Simulation summary

* Ir2SbY5 (I4/mcm, tetragonal): r2SCAN imaginary part of the dielectric constant due to interband transitions at 3 eV 13, imaginary part of the dielectric constant due to interband transitions at 5 eV 7.5
* InNi2Zr2 (P4/mbm, tetragonal): r2SCAN imaginary part of the dielectric constant due to interband transitions at 0.5 eV 38, imaginary part of the dielectric constant due to interband transitions at 0.75 eV 39, imaginary part of the dielectric constant due to interband transitions at 1 eV 31, imaginary part of the dielectric constant due to interband transitions at 1.25 eV 39, imaginary part of the dielectric constant due to interband transitions at 1.5 eV 23, imaginary part of the dielectric constant due to interband transitions at 2 eV 23
* GePt5Sn (P4/mmm, tetragonal): r2SCAN imaginary part of the dielectric constant due to interband transitions at 3 eV 15, imaginary part of the dielectric constant due to interband transitions at 5 eV 7.1
* Li8PbSn2 (R-3m): r2SCAN imaginary part of the dielectric constant due to interband transitions at 0.5 eV 35, imaginary part of the dielectric constant due to interband transitions at 0.75 eV 15, imaginary part of the dielectric constant due to interband transitions at 1 eV 21, imaginary part of the dielectric constant due to interband transitions at 1.25 eV 10, imaginary part of the dielectric constant due to interband transitions at 1.5 eV 9.3, imaginary part of the dielectric constant due to interband transitions at 2 eV 11
* AlRu2Si (Fm-3m, cubic): r2SCAN imaginary part of the dielectric constant due to interband transitions at 3 eV 12, imaginary part of the dielectric constant due to interband transitions at 5 eV 6.9
* Al4AuPd3Sr2 (P-4m2, tetragonal): r2SCAN imaginary part of the dielectric constant due to interband transitions at 3 eV 4.0, imaginary part of the dielectric constant due to interband transitions at 5 eV 4.3
* AuIn2Y (P4/mmm, tetragonal): r2SCAN imaginary part of the dielectric constant due to interband transitions at 3 eV 9.1, imaginary part of the dielectric constant due to interband transitions at 5 eV 7.0
* CuPtRh2 (R3m, rhombohedral): r2SCAN imaginary part of the dielectric constant due to interband transitions at 3 eV 13, imaginary part of the dielectric constant due to interband transitions at 5 eV 4.5
* MgZn4Ga5 (C2/m): r2SCAN imaginary part of the dielectric constant due to interband transitions at 3 eV 15, imaginary part of the dielectric constant due to interband transitions at 5 eV 2.7
* Al3CuLa3Sn2 (P-62m, hexagonal): r2SCAN imaginary part of the dielectric constant due to interband transitions at 3 eV 16, imaginary part of the dielectric constant due to interband transitions at 5 eV 6.8
* GaNi2Si (P4/mmm, tetragonal): r2SCAN imaginary part of the dielectric constant due to interband transitions at 3 eV 11, imaginary part of the dielectric constant due to interband transitions at 5 eV 9.7
* Ru2SbSc (Fm-3m, cubic): r2SCAN imaginary part of the dielectric constant due to interband transitions at 0.5 eV 9.6, imaginary part of the dielectric constant due to interband transitions at 0.75 eV 8.8, imaginary part of the dielectric constant due to interband transitions at 1 eV 9.0, imaginary part of the dielectric constant due to interband transitions at 1.25 eV 12, imaginary part of the dielectric constant due to interband transitions at 1.5 eV 18, imaginary part of the dielectric constant due to interband transitions at 2 eV 27
* GaIr2Mg8 (C2/m, monoclinic): r2SCAN imaginary part of the dielectric constant due to interband transitions at 3 eV 12, imaginary part of the dielectric constant due to interband transitions at 5 eV 4.8
* C2Ti3 (C2/m, monoclinic): r2SCAN imaginary part of the dielectric constant due to interband transitions at 3 eV 12, imaginary part of the dielectric constant due to interband transitions at 5 eV 8.8
* AgIn4Sr5 (P4/mmm, tetragonal): r2SCAN imaginary part of the dielectric constant due to interband transitions at 0.5 eV 47, imaginary part of the dielectric constant due to interband transitions at 0.75 eV 28, imaginary part of the dielectric constant due to interband transitions at 1 eV 17, imaginary part of the dielectric constant due to interband transitions at 1.25 eV 17, imaginary part of the dielectric constant due to interband transitions at 1.5 eV 14, imaginary part of the dielectric constant due to interband transitions at 2 eV 8.6
* Al2Ca4N (I4_1/amd, tetragonal): r2SCAN imaginary part of the dielectric constant due to interband transitions at 0.5 eV 5.1, imaginary part of the dielectric constant due to interband transitions at 0.75 eV 9.9, imaginary part of the dielectric constant due to interband transitions at 1 eV 11, imaginary part of the dielectric constant due to interband transitions at 1.25 eV 16, imaginary part of the dielectric constant due to interband transitions at 1.5 eV 13, imaginary part of the dielectric constant due to interband transitions at 2 eV 12